DFT results

Task: estimate the r²SCAN with spin–orbit coupling result for valence-band holes in c-HfO₂.
Answer: thermopower S with 1e+18 carriers/cm³ at 900 K 774 μV/K, thermopower S with 1e+19 carriers/cm³ at 900 K 576 μV/K, thermopower S with 1e+20 carriers/cm³ at 900 K 378 μV/K and thermopower S with 1e+21 carriers/cm³ at 900 K 190 μV/K

Task: estimate the G0W0 from HSE06 result for tetragonal CuGaSi₂As₄ (I4̄2m) (start: HSE06).
Answer: minimum direct G0W0 band gap (HSE06 starting point) 0.87 eV and difference between the lowest direct and fundamental band gaps (E_dir − Eg) from G₀W₀ on top of HSE06 0.14 eV

Q: What does r2SCAN give for Y5Co4Si10 (P4/mbm)?
A: The cell volume per atom is 16.4 Å^3/atom.

Task: estimate the LDA result for orthorhombic MnFe₂Ga₃ (Cmmm).
Answer: density of states within about 0.4 eV of the Fermi energy 0.788 states/eV per atom and largest on-site spin moment 2.530 μB

Task: estimate the r²SCAN+rVV10 result for CdI2-type SiS₂.
Answer: phonon cut-off frequency ν_max 593 cm-1, frequency of the uppermost LO branch as q → 0 592 cm-1, first moment of the normalized phonon density of states 304 cm-1, TD derived from the average phonon frequency 583 K, maximum phonon gap 0 cm-1 and ZPE 56.5 meV per atom

Q: What does r²SCAN with spin–orbit coupling give for valence-band holes in monoclinic BaTiGe₂O₇ (C2)?
A: The thermopower S with 1e+18 carriers/cm³ at 600 K is 765 μV/K, the thermopower S with 1e+19 carriers/cm³ at 600 K is 567 μV/K, the thermopower S with 1e+20 carriers/cm³ at 600 K is 371 μV/K and the thermopower S with 1e+21 carriers/cm³ at 600 K is 186 μV/K.

Q: What does r²SCAN+U give for monoclinic MnFeF₆ (C2/c)?
A: The max. AM spin splitting is 0.33 eV.

Q: What does PBEsol give for tetragonal Pb₄SnS₃Se₂ (I4/mmm) (+2% [110] uniaxial strain)?
A: The cell volume per atom is 26.9 Å^3/atom.

Task: estimate the r2SCAN result for monoclinic NiRh₆Zn (C2/m).
Answer: ρλ along the worst axis 12.9 ×10⁻¹⁶ Ω m² and spin polarization of the current -2 %

Q: What does PBEsol give for tetragonal Pd₄AuGaP (P4/mmm)?
A: The cell volume per atom is 14.9 Å^3/atom.

Task: estimate the PBEsol+DMFT result for CuMn2InTe4 (I-42m).
Answer: calculated bandgap 0.96 eV

Q: What does rev-vdW-DF2 give for tetragonal NaAlSe₂ (I4̄2d) (remark: doubtful: it includes the strain energy of another functional's geometry)?
A: The E_form is -1.05 eV atom⁻¹.

Task: estimate the r2SCAN result for monoclinic Mg₂Rh₂In₃ (C2/m).
Answer: Rh 4d projected DOS at the Fermi level (states/eV per Rh atom) 0.42, In 5s projected DOS at the Fermi level (states/eV per In atom) 0.059 and In 5p projected DOS at the Fermi level (states/eV per In atom) 0.36

Task: estimate the r2SCAN result for orthorhombic SrCa₂Al₂Ge₂ (Immm).
Answer: C44 33.8 GPa, C55 37.9 GPa and C66 36.8 GPa

Task: estimate the r²SCAN+D3(BJ)-ATM result for orthorhombic GaO (Immm).
Answer: cell volume per atom 13.3 Å^3/atom

Task: estimate the r²SCAN+D4 result for Rb3LuBr5Cl (P1).
Answer: calculated bandgap 5.01 eV

Q: What does r2SCAN give for orthorhombic CuPS (Pnma)?
A: The C44 is 55.3 GPa, the C55 is 60.4 GPa and the C66 is 24.4 GPa.

Task: estimate the r2SCAN result for hexagonal HfNi₂As (P6₃/mmc).
Answer: average volume of hafnium atoms by Bader partitioning 13.0 Å^3, average volume of nickel atoms by Bader partitioning 12.7 Å^3 and average volume of arsenic atoms by Bader partitioning 17.4 Å^3

Task: estimate the r2SCAN result for hexagonal YNi₆Ga₄ (P6̄m2).
Answer: ρλ along the worst axis 14.9 ×10⁻¹⁶ Ω m²

Q: What does r2SCAN give for orthorhombic Cu₃Si (Pmmn)?
A: The imaginary dielectric function ε2 (interband only) at 0.5 eV is 67, the imaginary dielectric function ε2 (interband only) at 0.75 eV is 26, the imaginary dielectric function ε2 (interband only) at 1 eV is 15, the imaginary dielectric function ε2 (interband only) at 1.25 eV is 8.7, the imaginary dielectric function ε2 (interband only) at 1.5 eV is 5.8 and the imaginary dielectric function ε2 (interband only) at 2 eV is 7.3.

Task: estimate the r2SCAN result for tetragonal Zr₃Tc₂Au (P4/mmm).
Answer: minimum zirconium–technetium bond distance d_min 2.79 angstrom and minimum zirconium–gold bond distance d_min 2.98 angstrom

Q: What does PBEsol+SOC give for V3O4 (I4/mmm) (remark: doubtful)?
A: The net magnetization is 0.21 μB/atom.

Task: estimate the r2SCAN result for trigonal ScMgRh₂Ga₂ (P3̄m1).
Answer: spectral width of the hyperbolic regime 0.00 eV and average imaginary part of the interband relative permittivity (800–2500 nm) 31

Q: What does r2SCAN give for Rh4PdGa3 (P4/mmm)?
A: The real part of the dielectric function at 633 nm is -1.4 and the ε″(633 nm) is 23.